We ran r²SCAN+rVV10 on Ba6Br2S3Se (space group C2/m) and found that its elastic constant (C44) is 34.1 GPa, its elastic constant (C55) is 34.1 GPa, its elastic constant (C66) is 23.3 GPa, its elastic constant (C15) is -15.3 GPa, its elastic constant (C25) is 15.3 GPa and its elastic constant (C35) is 0.0 GPa.
When Ta2TiMoSi4 (space group Pmm2) (-0.5% uniaxial strain along [010]) is calculated with DFT (r2SCAN), the lattice constant a is 3.000 Å, the lattice constant b is 7.873 Å, the lattice constant c is 5.179 Å, the density is 8.389 g/cm³, the mean distance to the nearest neighbour is 2.584 Å and the shortest distance from Mo to its first shell of neighbours is 2.550 Å.